First-principles data

When BaPd2Cu3 (space group P6/mmm) is calculated with r2SCAN+SOC, the atomic volume is 17.7 A^3/atom.
We ran GGA-PBEsol on Mg2SeTe (space group I-42d) and found that its atomic volume is 29.5 A^3/atom.
We ran r2SCAN+rVV10 on Ir(SH)S (space group R3m) and found that its atomic volume is 16.3 A^3/atom.
We ran r2SCAN+rVV10 on InSb3O6 (space group P21) and found that its atomic volume is 16.8 A^3/atom.